First-principles data

When intermetallic W3Ni2Ir2 [Cmmm] is calculated with r2SCAN, the states at Fermi level with spin-orbit coupling is 0.56 per eV per atom and the cohesive energy with spin-orbit coupling is 6.52 eV/atom.
We ran r2SCAN on La2RhAu3Ga4 [P-4m2] (remark: metallic, and in good metals electrons carry most of the heat) and found that its bulk over shear modulus is 3.69, its longitudinal sound speed is 3.75 km/s, its transverse sound speed is 1.68 km/s, its mean sound speed is 1.89 km/s, its Debye temperature is 206 K and its minimum lattice thermal conductivity is 0.53 W/(m K).
When the (103) surface of intermetallic Zr2Ni2Cu [Immm] (ISPIN = 1) is calculated with r2SCAN, the work function is 3.87 eV.
When the As–Sn exchange defect in Sn4As3 (tin arsenide) [R-3m] (charge: 0) is calculated with r²SCAN+rVV10, the energy to exchange two nearby atoms is 0.72 eV.
When AlGaB2N4 [R3m] (at a pressure of 3 GPa) is calculated with r2SCAN (remark: without LO-TO splitting), the highest zone-center phonon is 1173 cm-1.
When LaNiTeO6 [C2] is calculated with r²SCAN+U, the magnetic moment is 0.11 μB/atom.
When monoclinic ZnAs2(100) on orthorhombic Sb2Se3(101) is calculated with r²SCAN+rVV10, the work of separation is 0.393 J/m², the shortest distance across is 2.51 Å and the interface dipole is -0.318 eV.
When Rb2LiCrBr6 (rubidium lithium chromium bromide) [P-3m1] is calculated with r²SCAN+U+rVV10 shifted to the HSE06 gap, the refractive index at long wavelengths is 1.87, the electronic permittivity is 3.51, the refractive index at 589 nm is 1.94, the birefringence at long wavelengths is 0.007, the birefringence at 589 nm is 0.013 and the Abbe number is 15.